DFT results

Compound, Space group, Method, Remark, Result
Ta5Cr4Mo, P4/mmm, GGA-PBEsol, -, unit cell volume 147.7 Å³; number of atoms in the cell 10; volume per atom 14.77 Å³
rhombohedral Sb, -, PET-OMat-S (machine-learned potential), -, unit cell volume (hexagonal axes) 192.1 Å³; number of atoms in the cell 6
RuP4, C2221, MACE-MPA-0 (machine-learned potential), -, unit cell volume 312.5 Å³; number of formula units Z 4; volume per atom 15.63 Å³
demicheleite-(Cl) (BiSCl), -, r²SCAN+D3(BJ), -, unit cell volume (12 atoms) 308.9 Å³
beta-tin Si, I41/amd, r²SCAN, -, unit cell volume (4 atoms) 61.14 Å³
SiGeS4O12, P-1, GGA-PBE, -, unit cell volume 237.4 Å³; number of formula units Z 1; volume per atom 13.19 Å³
Sm3BiO7, Cmcm, r²SCAN, -, unit cell volume 645.5 Å³; number of formula units Z 4
TaNb2Cr3N6, P31m, PET-OMat-S (machine-learned potential), -, unit cell volume 144.3 Å³; number of formula units Z 1; volume per atom 12.02 Å³
TaRh7, Fm-3m, OFR2, -, unit cell volume (32 atoms) 446.6 Å³
NbCo2Fe, P4/mmm, r²SCAN, not the ground state; doubtful: it relaxed to a cell whose proportions differ from the given one's by over 8%, unit cell volume 52.04 Å³; number of atoms in the cell 4
SrMgTi2N4, P4mm, r²SCAN, -, unit cell volume (Z = 1) 108.2 Å³; volume per atom 13.52 Å³
CsUPuO6, Imma, r²SCAN, -, unit cell volume (36 atoms) 694.1 Å³